Calculated properties

Compound; Theory; Positron lifetime in the perfect crystal [ps]
Heusler GaTiCo2; r2SCAN, with the LDA for the positron; 104